rhombohedral AgTaO3 (R-3c, No. 167) | DFT-LDA | volume of the unit cell (hexagonal axes, Z = 6) 347.3 Å³
TmFeO3 (Pnma) | DFT (r2SCAN) | cell volume V (Z = 4) 217.6 Å³